ZrSnO₄ (Cmmm, No. 65) by r2SCAN => largest principal value of the lattice thermal conductivity tensor at room temperature calculated with the r²SCAN functional 39.19 W m-1 K-1